Computed values

## Ti5Ga3O in P63/mcm, No. 193
PBEsol results
elastic shear modulus: 95 GPa
E: 234 GPa